ordered Ba₀.₅Sr₀.₅GaAl (space group P4mm) was studied in r²SCAN, where its shear modulus equals 26.4 GPa, its elastic modulus (E) equals 62.8 GPa, its transverse contraction ratio equals 0.19, its calculated density equals 4.37 g/cm3, its modulus of hydrostatic compression equals 31.7 GPa and its universal anisotropy index (5G_V/GR + KV/KR − 6) equals 0.88.
Within r²SCAN, Ca₂RhCu₃Ge₄ (space group P4̄m2) is found to have a shear modulus of 30.9 GPa, an elastic modulus (E) of 83.5 GPa, a transverse contraction ratio of 0.35, a calculated density of 6.34 g/cm3, a modulus of hydrostatic compression of 92.1 GPa and a universal anisotropy index (5G_V/GR + KV/KR − 6) of 0.09.
Within r²SCAN, Ta₂Mo₅ (space group R3̄m) is found to have a shear modulus of 112 GPa, an elastic modulus (E) of 293 GPa, a transverse contraction ratio of 0.31, a calculated density of 12.3 g/cm3, a modulus of hydrostatic compression of 255 GPa and a universal anisotropy index (5G_V/GR + KV/KR − 6) of 0.32.
Within r²SCAN, Ca₂PtCuAl₄ (space group Amm2) is found to have a shear modulus of 46.2 GPa, an elastic modulus (E) of 112 GPa, a transverse contraction ratio of 0.21, a calculated density of 4.75 g/cm3, a modulus of hydrostatic compression of 59.6 GPa and a universal anisotropy index (5G_V/GR + KV/KR − 6) of 0.63.
Within r2SCAN+U, CoMn₃(PO₄)₄ (space group Pm) is found to have a shear modulus of 40.3 GPa, an elastic modulus (E) of 97.0 GPa, a transverse contraction ratio of 0.20, a calculated density of 3.68 g/cm3, a modulus of hydrostatic compression of 53.9 GPa and a universal anisotropy index (5G_V/GR + KV/KR − 6) of 1.6.
Within r²SCAN, Tl₃Cu₃Ta₂S₈ (space group C2) is found to have a shear modulus of 10 GPa and an elastic modulus (E) of 25 GPa.
Within r²SCAN, Fe₂Ni₃Si₃ (space group Cmcm) is found to have a shear modulus of 79 GPa and an elastic modulus (E) of 208 GPa.
Sr₂LaMoO₆ (space group C2/m) was studied in r2SCAN+U, where its shear modulus equals 42.2 GPa, its elastic modulus (E) equals 114 GPa, its transverse contraction ratio equals 0.35, its calculated density equals 5.59 g/cm3, its modulus of hydrostatic compression equals 128 GPa and its universal anisotropy index (5G_V/GR + KV/KR − 6) equals 2.3.
RbSb2F7 (space group P21/c) was studied in r2SCAN+rVV10, where its shear modulus equals 10.7 GPa, its elastic modulus (E) equals 28.0 GPa, its transverse contraction ratio equals 0.31, its calculated density equals 4.51 g/cm3, its modulus of hydrostatic compression equals 22.6 GPa and its universal anisotropy index (5G_V/GR + KV/KR − 6) equals 1.9. In experiments on it, the density is 4.328 g/cm³ (monoclinic).
Within r²SCAN, Au₇Al₅ (space group C2/m) is found to have a shear modulus of 24.0 GPa, an elastic modulus (E) of 66.5 GPa, a transverse contraction ratio of 0.39, a calculated density of 12.5 g/cm3, a modulus of hydrostatic compression of 91.6 GPa and a universal anisotropy index (5G_V/GR + KV/KR − 6) of 2.3.
beta-IrSn₄ was studied in r²SCAN, where its shear modulus equals 44.7 GPa, its elastic modulus (E) equals 114 GPa, its transverse contraction ratio equals 0.27, its calculated density equals 9.55 g/cm3, its modulus of hydrostatic compression equals 82.7 GPa and its universal anisotropy index (5G_V/GR + KV/KR − 6) equals 0.12.
Within r²SCAN, Y₁₂Co₅Al (space group Immm) is found to have a shear modulus of 31.4 GPa, an elastic modulus (E) of 79.3 GPa, a transverse contraction ratio of 0.26, a calculated density of 5.19 g/cm3, a modulus of hydrostatic compression of 55.4 GPa and a universal anisotropy index (5G_V/GR + KV/KR − 6) of 0.06.
Within r²SCAN, Sc4AlC2S (space group P-6m2) is found to have a shear modulus of 73.6 GPa, an elastic modulus (E) of 180 GPa, a transverse contraction ratio of 0.22, a calculated density of 3.28 g/cm3, a modulus of hydrostatic compression of 107 GPa and a universal anisotropy index (5G_V/GR + KV/KR − 6) of 0.17.
Within r²SCAN, α-GdB₃O₆ is found to have a shear modulus of 45 GPa and an elastic modulus (E) of 122 GPa.
CaPuO2I (space group P21/m) was studied in r²SCAN, where its shear modulus equals 17.0 GPa, its elastic modulus (E) equals 44.9 GPa, its transverse contraction ratio equals 0.33, its calculated density equals 6.37 g/cm3, its modulus of hydrostatic compression equals 40.8 GPa and its universal anisotropy index (5G_V/GR + KV/KR − 6) equals 6.3.
Within r²SCAN, Ho₂Pt (space group I4/mcm) is found to have a shear modulus of 18 GPa and an elastic modulus (E) of 50 GPa.